Calculated properties

bulk Si + 4 O − 1 Si (config. 424726)
functional: PBEsol
E − E_start: -0.75 eV